DFT results

tetragonal zirconium dioxide
functional: PET-OMAD-S (machine-learned potential)
unit cell volume: 66.49 Å³
number of formula units Z: 2